{"compound": "monoclinic Sr₂InTaO₆", "space_group": "P2₁/c", "system": "Ta-on-In antisite", "method": "r2SCAN with HSE06 band edges", "remark": "further charges may be stable", "emission width at 300 K (hole capture at charge +1) [eV]": 0.64}
{"compound": "hexagonal PdCu₃", "space_group": "P6₃/mmc", "method": "r2SCAN", "formation energy [eV/atom]": -0.09}